Formula & Space group & Case & Method & Longitudinal modulus CL as entered in AMSET [GPa] \\
\hline
ordered CdGeAs0.5P1.5 & No. 5 & - & strained cells' stresses (r2SCAN) & 119 \\
aluminium selenide & No. 9 & - & strained cells' stresses (r2SCAN) & 63 \\
In2Te2S & No. 9 & temperature: 600, bands: hse06, carriers: holes, doping: 19 & strained cells' stresses (r2SCAN+rVV10) & 39 \\
NaAlAs4 & No. 62 & temperature: 600, bands: hse06, carriers: electrons, doping: 19 & strained cells' stresses (r2SCAN+rVV10) & 69 \\
orthorhombic trizirconium tetranitride & - & - & strained cells' stresses (r2SCAN) & 334 \\
Bi2OSe2 & No. 129 & temperature: 600, bands: hse06, carriers: electrons, doping: 19 & strained cells' stresses (r2SCAN+rVV10) & 97 \\
Ba5Ce4ZrO15 & No. 12 & - & strained cells' stresses (r2SCAN) & 192 \\
MgHg2Se3 & No. 44 & - & strained cells' stresses (r2SCAN+rVV10) & 71 \\
Sr2PtAs2 & No. 36 & temperature: 600, bands: hse06, carriers: holes, doping: 19 & strained cells' stresses (r2SCAN+rVV10) & 102 \\
CaCd2Sb2 & P-3m1 & temperature: 600, bands: hse06, carriers: holes, doping: 19 & strained cells' stresses (r2SCAN+rVV10) & 78 \\
As2Te2Se & P21/c & temperature: 600, bands: hse06, carriers: electrons, doping: 19 & strained cells' stresses (r2SCAN+rVV10) & 36 \\